| Compound | Symmetry | Theory | Remark | Bulk-to-shear modulus ratio | Longitudinal speed of sound [km/s] | v_t [km/s] | Average elastic wave velocity v_m [km/s] | Debye temperature [K] | Minimum lattice thermal conductivity [W m-1 K-1] |
|---|---|---|---|---|---|---|---|---|---|
| orthorhombic CoRhPd | Cmcm | DFT-r2SCAN | metallic, and in good metals electrons carry most of the heat | 2.47 | 5.38 | 2.76 | 3.09 | 387 | 1.1 |
| rhombohedral NbMo₂Te₄Se₂ | R3m | r²SCAN+rVV10 | metallic, and in good metals electrons carry most of the heat | 1.49 | 3.26 | 1.94 | 2.15 | 220 | 0.47 |
| tetragonal Mg₃Ga₁₂Al | P4/mmm | DFT-r2SCAN | metallic, and in good metals electrons carry most of the heat | 3.93 | 3.83 | 1.67 | 1.88 | 215 | 0.59 |
| orthorhombic PtRh₂Te₂ | Ibam | DFT-r2SCAN | metallic, and in good metals electrons carry most of the heat | 3.15 | 4.22 | 1.99 | 2.24 | 251 | 0.65 |